Computed values

compound; space group; case; method; remark; result
WBa2O3F4; Cc, No. 9; oxygen-on-fluorine antisite (O_F), site 4a at 0.19 0.08 0.89; r²SCAN with HSE06 band edges; -; "unpaired electrons (charge +2) 1; unpaired electrons (charge +1) 0.00; unpaired electrons (charge 0) 1; unpaired electrons (charge -1) 0.00"
a-ZrO2; -; osmium substituting for zirconium (Os_Zr), mean over sites; HSE; "this method missed its lab check; a learned potential made the glass"; "vertical level above valence band (charge 0 to +1) 1.65 eV; vertical level below conduction band (charge 0 to +1) 3.55 eV; vertical level above valence band (charge 0 to -1) 4.26 eV; vertical level below conduction band (charge 0 to -1) 0.94 eV; vertical level above valence band (charge -1 to 0) 2.24 eV; vertical level below conduction band (charge -1 to 0) 2.97 eV"
Sr2MgIr4Sn3; P-4m2; -; r²SCAN; -; "reflectance (450 nm) 54 %; reflectance (550 nm) 52 %; reflectance (633 nm) 56 %; reflectance (650 nm) 56 %"
R-3m RbYS2(10-14) on R3m BaTiO3(11-20); -; -; r²SCAN+rVV10; -; "work of separation 0.95 J/m²; shortest distance across 2.20 Å; interface dipole 0.10 eV"